Formula	Space group	Theory	C13 [GPa]	C33 [GPa]	C44 [GPa]	Maximum spin magnetic moment on a single atom [μ_B]	Poisson's ratio (Voigt–Reuss–Hill average)	Longitudinal sound speed in the polycrystalline material [km/s]
CaRhCoP2	I-4m2	PBEsol	87.17	237.2	90.26	0.451	0.246	6.229